1. ScAl3(111)/Ti2Se(010) junction: r2SCAN+rVV10 interfacial work of separation 2.29 J m-2, closest atomic contact across the interface 2.44 Å, work function of ScAl3 minus that of Ti2Se 0.634 eV
2. LiGa(111)/Na2Te(111) junction: r2SCAN+rVV10 (remark: this method failed a lab check: work of separation) interfacial work of separation 0.510 J m-2
3. Tl(0001)/YVO4(110) (zircon structure) interface: r2SCAN+rVV10 (remark: this method failed a lab check: a work of adhesion's change between two substrates) interfacial work of separation 0.40 J m-2, work of adhesion (capped at twice the metal surface energy) 0.40 J m-2, Young–Dupré contact angle 99 deg
4. LiGa(111)/Sm2O2S(0001) junction: r2SCAN+rVV10 (remark: this method failed a lab check: work of separation) interfacial work of separation 0.789 J m-2
5. Ag3AsSe3(11-20)/NaN3(01-12) junction: r2SCAN+rVV10 interfacial work of separation 0.282 J m-2, closest atomic contact across the interface 2.35 Å, dipole-induced potential shift at the interface 0.861 eV
6. Zr3GeO8(001)/TaON(100) junction: r2SCAN+rVV10 interfacial work of separation 3.03 J m-2, closest atomic contact across the interface 2.02 Å, dipole-induced potential shift at the interface -0.688 eV
7. Ca2ZnN2(001)/MgTiO3(10-14) junction: r2SCAN+rVV10 interfacial work of separation 0.673 J m-2, closest atomic contact across the interface 2.15 Å, dipole-induced potential shift at the interface -1.70 eV
8. ZrSe3(001)/tetragonal BaTiO3(100) junction: r2SCAN+rVV10 interfacial work of separation 0.440 J m-2, closest atomic contact across the interface 2.94 Å, dipole-induced potential shift at the interface -0.484 eV